crystal; symmetry; system; theory; remark; result; measured
Pt2AsTe; R3m; -; r2SCAN+rVV10; -; "Te 5s orbital occupancy per atom 1.9; centroid of the occupied Te 5s PDOS (EF = 0) -11.78 eV; Te 5p orbital occupancy per atom 4.0; centroid of the occupied Te 5p PDOS (EF = 0) -3.76 eV"; -
Ca4LaTe5; I4/mmm; -; r2SCAN+rVV10; -; "imaginary part of the interband dielectric function at 0.5 eV 0.18; imaginary part of the interband dielectric function at 0.75 eV 10; imaginary part of the interband dielectric function at 1 eV 2.2; imaginary part of the interband dielectric function at 1.25 eV 0.99; imaginary part of the interband dielectric function at 1.5 eV 1.4; imaginary part of the interband dielectric function at 2 eV 0.63"; -
IrTaO4; P2/c; -; HSE06; -; "computed direct band gap 2.237 eV; hole effective mass (harmonic mean over directions) 1.509 m₀"; -
Ba3WInP4; P21/c; -; r2SCAN; -; "mass density 5.02 g cm⁻³; energy relative to competing phases 66 meV/atom; cohesive energy per atom 4.26 eV atom⁻¹"; -
IGZO; P2/m; pair made of gallium on the zinc site and gallium on the zinc site, an ordered alloy; HSE06; -; "complex binding energy (Fermi level at the valence band maximum, energy cost of separating the pair) -0.41 eV; complex binding energy (Fermi level in the middle of the gap, energy cost of separating the pair) -0.41 eV; complex binding energy (Fermi level at the conduction band minimum, energy cost of separating the pair) -0.41 eV; complex binding energy (neutral pair from neutral constituents, energy cost of separating the pair) -0.41 eV"; -
CrRhBr6; C2; at 600 K; r2SCAN+U+rVV10; -; "cubic force at classical thermal amplitudes (% of harmonic) 23; percent of heat-carrying phonon scattering due to four-phonon processes 13; coherences' conductivity κC as a percentage of total lattice thermal conductivity 4"; -
AgGaSSe; I-42d; random alloy; r2SCAN; -; V/N 23.1 Å^3/atom; -
ordered Cd0.25Zn0.75Te; P-4m2; -1.6% biaxial strain in the (001) plane; PBEsol; -; lowest zone-centre optic mode frequency (negative when imaginary) 35.38 cm-1; -
copper aluminum sulfide; P-4m2; -; r2SCAN; signs depend on the cell's orientation; "piezoelectric modulus d15 -1.6 pC/N; piezoelectric modulus d31 -1.1 pC/N"; -
Ag3PuBr7; Cm; -; r2SCAN+rVV10; -; "NN Ag–Br separation 2.55 Å; NN Pu–Br separation 2.73 Å"; -
Mg15Sn; P-6m2; -; r2SCAN; -; density of states at the Fermi energy 0.40 per eV per atom; -
SrAuIn4; Pmma; -; r2SCAN; -; "mean atoms-in-molecules (AIM) basin volume for Sr 20.8 Å³; mean atoms-in-molecules (AIM) basin volume for Au 27.7 Å³; mean atoms-in-molecules (AIM) basin volume for In 27.3 Å³"; -
CuMgSi4O10; P4/ncc; -; r2SCAN; -; Cu magnetic moment 0.71 μB; -
Cu2HgSiSeS3; Cm; -; r2SCAN; -; "average distance from S to its 4 nearest neighbors 2.335 Å; average distance from Se to its 4 nearest neighbors 2.452 Å"; -
Sc8As3SeS4; R-3m; -; r2SCAN; -; "average QTAIM charge of Sc 1.65 e; average QTAIM charge of As -1.79 e; average QTAIM charge of Se -1.44 e; average QTAIM charge of S -1.59 e"; -
Li4NiSb2O8; P21/c; -; r2SCAN+U; -; formation energy per atom -1.76 eV atom⁻¹; -
ScCu3Ga2; P-3m1; -; r2SCAN; -; computed Eg 0.00 eV; -
Sr3YMg4; P4/mmm; -; r2SCAN; -; "NN Y–Mg separation 3.34 Å; NN Sr–Mg separation 3.59 Å"; -
cobalt monoxide; R-3m; -; r2SCAN+U; -; "shear modulus G 79.6 GPa; Young's modulus 210 GPa; Poisson's ratio (μ) 0.32; mass density 6.43 g cm⁻³; B 194 GPa; universal anisotropy factor AU 0.04"; "CoO (Fm-3m): shear modulus = 70 GPa, Young's modulus = 191 GPa (polycrystal, 298 K), bulk modulus = 183.3 GPa (298 K, adiabatic); CoO (NaCl structure, Fm-3m): density = 6.438 g/cm³; CoO (rock salt, Fm-3m): Poisson's ratio = 0.33 (single crystal, 295 K, Hill average from single-crystal constants, ultrasonic pulse)"
Ba3Si5; Cmcm; -; r2SCAN; -; resistivity–mean free path product along the worst axis 42.3 ×10⁻¹⁶ Ω m²; -
Zr2Pd4GaAl; P-3m1; -; r2SCAN; -; "real dielectric function ε1(633 nm) 11; dielectric loss factor ε″ at 633 nm wavelength 9.7"; -
C15H23AlSi; P-1; -; r2SCAN+rVV10 shifted to the HSE06 gap; -; "photon energy at which the direct absorption coefficient reaches 1 μm⁻¹ 3.53 eV; computed onset energy in excess of the band gap Eg 0.08 eV; photon energy at which the direct absorption coefficient reaches 10 μm⁻¹ 3.69 eV; linear absorption coefficient (direct transitions, 589 nm) 0.00 per μm; ideal solar cell efficiency for a 0.5 μm thick absorber with direct absorption only 1.1 %"; -
CoTa3S6; P6322; -; r2SCAN; -; "shear modulus G 65.8 GPa; Young's modulus 159 GPa"; -
LaScSb2; R-3m; -; r2SCAN+rVV10; -; "EFG Vzz (La) 1.38 ×10²¹ V/m²; La-site field-gradient asymmetry parameter 0.00; abs(CQ) for La 6.88 MHz; highest NQR transition frequency for La 1.47 MHz; EFG Vzz (Sc) -0.08 ×10²¹ V/m²; Sc-site field-gradient asymmetry parameter 0.00"; -
VPd5Te; P4/mmm; -; PBEsol; -; "cell parameter a 3.880 Å; c lattice constant 7.623 Å; mass density 10.28 g cm⁻³; mean NN distance 2.718 Å; smallest first-neighbour distance of vanadium 2.718 Å; longest V–neighbour distance in the first coordination sphere 2.743 Å"; -
SnSeS; C2/m; -; r2SCAN+rVV10; -; barycentre of the filled part of the S 3p band referenced to the valence band edge Ev -2.29 eV; -
BaCaGa4O8; Imm2; -; r2SCAN; -; "NLO coefficient d_powder 0.88 pm/V; max. d_SHG (all polarizations parallel) 1.60 pm/V; Miller's ratio 0.071 pm/V"; -
Y2In3Sn3; Pmmm; -; r2SCAN; -; "EFG Vzz (Y) -0.49 ×10²¹ V/m²; Y-site field-gradient asymmetry parameter 0.36"; -
scandium monoselenide; P63/mmc; -; r2SCAN; -; "Sc 3d projected DOS at the Fermi level (states/eV per Sc atom) 0.46; Se 4p projected DOS at the Fermi level (states/eV per Se atom) 0.028"; -
Hf8Zr3; R-3m; -; r2SCAN; -; "reflectance at 450 nm 46 %; reflectance at 550 nm 50 %; reflectance at 633 nm 59 %; reflectance at 650 nm 60 %"; -
C22H32S4; P-1; -; r2SCAN+D3(BJ); -; formation energy per atom -0.12 eV atom⁻¹; -
cubic strontium disilicide; -; Sr 3d XPS peak, reference: strontium, in space group 225; r2SCAN; -; "core-level binding energy referenced to the Fermi level 133.68 eV; core-level binding energy shift -0.52 eV; core-level shift excluding final-state screening -0.80 eV; final-state contribution to the core-level shift 0.27 eV"; -